First-principles data

BeO (F-43m); DFT-r2SCAN; optical refractive index 1.719; vs experiment: BeO (bromellite, P63mc): refractive index = 1.725
tetragonal BaO₂; DFT-HSE06 (remark: of the electrons alone, at long wavelengths); optical refractive index 1.79; Δn 0.0629; vs experiment: refractive index = 1.775 (at 589 nm, middle principal value)